Computed values

DFT (r2SCAN) gives PtYSi (Pnma) a calculated density of 9.28 g/cm3, an energy above the convex hull of competing phases of 8 meV per atom, a cohesive energy (E_coh) of 6.10 eV per atom and a D(E_F) of 0.40 per eV per atom.

r2SCAN+rVV10 gives amorphous Si-Mg-O-N (cation ratio Si:Mg = 81:19, N/(N+O) = 0.09) (remark: a learned potential made the glass) a mass density (ρ) of 2.551 g/cm3, a modulus of elasticity in tension of 91.8 GPa, an average cation coordination number of 4.10, an avg. bond length of 1.721 Å and an energy of formation from the elements of -2.76 eV per atom.